Crystal & Space group & Method & Remark & Result \\
\hline
W3PoTe12O48 & P-1 & r2SCANh & - & conventional cell volume 749.4 Å³; number of formula units Z 1 \\
rock-salt CsF & Fm-3m & PBEsol, at 300 K with vibrations, on the crystal relaxed again in that & - & conventional cell volume 219.0 Å³; number of atoms in the cell 8 \\
Cd2ZnS2Se & Imm2 & Stillinger-Weber (force field) & - & unit-cell volume (12 atoms) 289.4 Å³ \\
Zr3SeS & P4/nmm & r2SCAN+D4 & - & unit cell volume (10 atoms) 207.3 Å³; volume per atom 20.73 Å³ \\
Sr4Au4BiSb3 & P-43m & DFT (LDA) & - & unit cell volume 331.2 Å³; number of atoms in the cell 12 \\
HfNbWAl9 & Fmm2 & DFT-PBEsol & - & cell volume 752.4 Å³; number of atoms in the cell 48 \\
Cs2NaCl3 & P-3m1 & PET-MAD-S 1.6 (machine-learned potential) & - & unit cell volume (Z = 1) 206.7 Å³ \\
spinel Ni2CoO4 & Fd-3m & DFT-r2SCAN & - & unit cell volume (Z = 8) 537.0 Å³; volume per atom 9.590 Å³ \\
Pt3TiTeSe7 & Cm & rev-vdW-DF2 & - & volume of the conventional unit cell 531.4 Å³; number of formula units Z 2 \\
W3Mo & Fm-3m & DFT-r2SCAN & - & conventional cell volume 253.4 Å³; number of atoms in the cell 16 \\
K3CrO8 & I-42m & DFT-PBEsol & - & cell volume V 337.5 Å³; number of formula units Z 2 \\
SrBiAsO6 & P312 & DFT-PBEsol & - & conventional cell volume (9 atoms) 127.8 Å³ \\
SrCoMnN2 & Cc & DFT-r2SCAN & - & volume of the unit cell (Z = 4) 269.2 Å³; volume per atom 13.46 Å³ \\
Ba2MnTeO6 & Fm-3m & DFT-r2SCAN & - & conventional cell volume (Z = 4) 555.2 Å³ \\
FeCoZn2 & P4mm & DFT-r2SCAN & - & volume of the conventional unit cell (Z = 1) 50.12 Å³; volume per atom 12.53 Å³ \\
C14H14Cl2CdN2O & P-1 & HSE06+D3 & - & cell volume V (68 atoms) 763.7 Å³; volume per atom 11.23 Å³ \\
Cs2InCrI5Cl & I4mm & DFT-PBEsol & not the ground state & unit cell volume (Z = 2) 773.7 Å³; volume per atom 38.68 Å³ \\
NbSeS & P63mc & optB86b-vdW & - & cell volume V 121.6 Å³; number of formula units Z 2 \\
NiAlP & F-43m & DFT-HSE06 & - & cell volume (12 atoms) 159.2 Å³; volume per atom 13.27 Å³ \\
Tl2Cu2GeTe4 & Ibam & DFT-r2SCAN & - & conventional cell volume 1050 Å³; number of formula units Z 4 \\
ZrVSb & I4/mmm & DFT-r2SCAN & - & cell volume V (12 atoms) 234.1 Å³ \\
Mg3HgS4 & Cmmm & DFT (LDA) & - & unit-cell volume 290.2 Å³; number of atoms in the cell 16; volume per atom 18.14 Å³ \\
Ta2CSe & R-3m & DFT-r2SCAN & - & unit cell volume (hexagonal axes) 386.6 Å³; number of formula units Z 6 \\
Ga8Sb7P & P3m1 & vdW-DF2 & - & conventional cell volume 515.9 Å³; number of formula units Z 1; volume per atom 32.25 Å³ \\
NaSnAlF6 & P1 & AM05 & - & volume of the unit cell 129.3 Å³; number of formula units Z 1 \\
antifluorite Be2C & - & AFQMC & - & cell volume V (12 atoms) 81.10 Å³; volume per atom 6.758 Å³ \\
Rh3Zn2Sb & P-3m1 & DFT-PBEsol & - & volume of the unit cell (6 atoms) 85.98 Å³; volume per atom 14.33 Å³ \\
Mo4Te5S3 & Cm & r2SCAN+rVV10 & - & conventional cell volume 564.4 Å³; number of formula units Z 2 \\
LuNb2Al4 & I4/mmm & DFT-PBEsol & - & cell volume V 249.9 Å³; number of atoms in the cell 14 \\
Fe3Mo & Fm-3m & SevenNet-0 (machine-learned potential) & - & volume of the conventional unit cell (16 atoms) 196.9 Å³; volume per atom 12.31 Å³ \\
MgLi2SnTe4 & I-4 & rev-vdW-DF2 & - & unit cell volume 525.9 Å³; number of atoms in the cell 16 \\
AgCuO2 & Pmmm & DFT-PBEsol & - & conventional cell volume 50.15 Å³; number of formula units Z 1 \\